Calculated properties

r²SCAN run on YSc3C2Se2 (space group P3m1) finished: unit cell volume = 138.8 Å³, number of atoms in the cell = 8
r2SCAN+rVV10 run on AlBSF4 (space group P-1) finished: unit-cell volume (70 atoms) = 1012 Å³
r²SCAN run on Pd3Ag (space group R-3m) finished: cell volume V (hexagonal axes) = 185.1 Å³, number of atoms in the cell = 12
DFT-LDA run on In2Ga2N3Sb (space group Pm) finished: unit cell volume = 133.0 Å³, number of formula units Z = 1
GGA-PBEsol run on α-Sr2VO4 (space group I4/mmm) finished: unit-cell volume (14 atoms) = 180.3 Å³
GGA-PBEsol run on CuGeF6 (space group P-3) (remark: doubtful) finished: unit cell volume = 303.1 Å³, number of formula units Z = 3
GGA-PBEsol run on BeSO4 (space group I-4) finished: unit cell volume = 142.1 Å³, number of formula units Z = 2
r²SCAN run on KRb2Ag3O6 (space group C2/m) finished: cell volume V = 806.4 Å³, number of formula units Z = 4, volume per atom = 16.80 Å³
PBE+U run on Na3Gd3ZnSb4 (space group Cmc2_1) finished: volume of the conventional unit cell (Z = 4) = 1258 Å³, volume per atom = 28.59 Å³
r²SCAN run on VRuCoCd (space group P4mm) finished: volume of the conventional unit cell (Z = 1) = 55.96 Å³, volume per atom = 13.99 Å³
GGA-PBE run on HfMoN2 (space group P-6m2) finished: conventional cell volume = 50.98 Å³, number of atoms in the cell = 4
r2SCAN+rVV10 run on BaCaSi (space group Pnma) finished: unit-cell volume = 391.1 Å³, number of atoms in the cell = 12, volume per atom = 32.59 Å³
r2SCAN+rVV10 run on TmAgTe2 (space group P-3m1) finished: conventional cell volume = 111.4 Å³, number of atoms in the cell = 4
PET-OMat-S (machine-learned potential) run on rock salt cadmium monosulfide (space group Fm-3m) finished: unit cell volume (8 atoms) = 166.8 Å³
r²SCAN run on ZrTiMnIr (space group F-43m) finished: cell volume V (Z = 4) = 247.7 Å³
r2SCAN+SOC run on Ag3Cu (space group I4/mmm) finished: unit-cell volume (Z = 2) = 127.0 Å³